DFT results

Within DFT-r2SCAN, W2GaC [R3m] is found to have a bulk modulus of 207 GPa.
Within r2SCAN+rVV10, Sc2SrTe4 [Cmcm] is found to have a bulk modulus of 49 GPa.
Within DFT-r2SCAN, Al2O6Se [P42/mnm] is found to have a bulk modulus of 232 GPa.
Within HSE03, MgSiF6 (magnesium hexafluorosilicate) [R-3] is found to have a bulk modulus of 28 GPa.
Ca3P14Si8 [P21/c] was studied in DFT-r2SCAN, where its bulk modulus equals 55 GPa.
MnNiAs [Pnma] was studied in DFT-r2SCAN, where its bulk modulus equals 125 GPa.
Ca3Au [Cmcm] was studied in DFT-r2SCAN, where its bulk modulus equals 27 GPa.
Within DFT-r2SCAN, B2Hf2Ru5Si [P4/mbm] is found to have a bulk modulus of 270 GPa.
Within DFT-r2SCAN, MgP4O11 [P21/c] is found to have a bulk modulus of 46 GPa.
Within DFT-PBEsol, Ti5Zn [P4/mmm] is found to have a bulk modulus of 115 GPa.
GeHf2O8Si [Cmm2] was studied in MACE-MPA-0 (machine-learned potential), where its bulk modulus equals 208 GPa.
SrNi5P2 [Immm] was studied in DFT-r2SCAN, where its bulk modulus equals 123 GPa.
HfK2O6Te [Fm-3m] was studied in DFT-PBEsol, where its bulk modulus equals 167 GPa.
F8NOSb [P1] was studied in DFT-r2SCAN, where its bulk modulus equals 11 GPa.
Within DFT-r2SCAN, InMg2Pd [F-43m] is found to have a bulk modulus of 80 GPa.
C22H16N2O [P1] was studied in r2SCAN+rVV10, where its bulk modulus equals 12 GPa.